DFT results

| Compound | Space group | Theory | Width of the hyperbolic range of photon energy [eV] | Chroma C* | Lightness L* | Redness a* | Yellowness b* | Least plasma energy over polarisations [eV] |
|---|---|---|---|---|---|---|---|---|
| FeB-type TiSi | Pnma | DFT (r2SCAN) | 0.00 | 4 | 76 | 1 | 4 | 2.49 |
| Ta3Te2 | I4/mmm, no. 139 | r2SCAN+rVV10 | 0.27 | 3 | 74 | 0.00 | 3 | 1.76 |
| WMgC2 | R-3m, no. 166 | DFT (r2SCAN) | 0.00 | 12 | 74 | -2 | 12 | 3.98 |
| VTe2 | C2/m, no. 12 | r2SCAN+rVV10 | 0.00 | 5 | 72 | -2 | 5 | 2.23 |
| W7Ta | P4/mmm, no. 123 | DFT (r2SCAN) | 0.00 | 3 | 79 | 2 | 2 | 6.31 |
| Ni3YSi2 | P6/mmm, no. 191 | DFT (r2SCAN) | 0.00 | 2 | 71 | 1 | 1 | 3.85 |